DFT results

Q: What does r2SCAN give for Cr3C2 (Pnma)?
A: The volume of the unit cell (Z = 4) is 172.6 Å³.

Task: estimate the r²SCAN+D3(BJ) result for IrO2 (P42/mnm).
Answer: volume of the unit cell 63.27 Å³, number of atoms in the cell 6 and volume per atom 10.55 Å³

Q: What does PBEsol give for Li3In (I4/mmm)?
A: The volume of the unit cell (8 atoms) is 143.2 Å³ and the volume per atom is 17.90 Å³.

Q: What does r²SCAN+rVV10 give for Cs2BaI4 (I-42d)?
A: The volume of the unit cell is 1306 Å³ and the number of atoms in the cell is 28.

Task: estimate the OFR2 result for LaRuZn4 (F-43m).
Answer: volume of the unit cell 393.1 Å³, number of atoms in the cell 24 and volume per atom 16.38 Å³

Task: estimate the MACE-MPA-0 (machine-learned potential) result for B2AsP (P-4m2).
Answer: volume of the unit cell 50.86 Å³, number of formula units Z 1 and volume per atom 12.72 Å³

Q: What does BEEF-vdW give for Ba2TaVN6 (Amm2)?
A: The volume of the unit cell (20 atoms) is 342.6 Å³.

Task: estimate the r2SCAN result for ScSiB3O8 (Pna21).
Answer: volume of the unit cell (52 atoms) 463.3 Å³

Task: estimate the r2SCAN result for ReMnB4 (Pmma).
Answer: volume of the unit cell (12 atoms) 101.5 Å³

Task: estimate the PBE result for ordered CdS0.5Se0.5 (R-3m).
Answer: volume of the unit cell (hexagonal axes, 12 atoms) 264.6 Å³

Q: What does HSE06 give for Ti8Ru3Pd (P4/mmm)?
A: The volume of the unit cell is 182.8 Å³ and the number of atoms in the cell is 12.

Q: What does vdW-DF-cx give for FrRbNaSb (P-3m1)?
A: The volume of the unit cell (Z = 2) is 349.0 Å³ and the volume per atom is 43.62 Å³.

Task: estimate the PBEsol result for GdYPd6In (P3m1).
Answer: volume of the unit cell (9 atoms) 165.8 Å³ and volume per atom 18.42 Å³

Q: What does r2SCAN give for ZnPdScF7 (P21/c)?
A: The volume of the unit cell is 942.4 Å³, the number of atoms in the cell is 80 and the volume per atom is 11.78 Å³.

Task: estimate the LDA result for PbGe9 (Imm2).
Answer: volume of the unit cell (20 atoms) 482.9 Å³ and volume per atom 24.14 Å³

Task: estimate the r2SCAN result for LiAgO2 (C2/m).
Answer: volume of the unit cell (8 atoms) 86.40 Å³ and volume per atom 10.80 Å³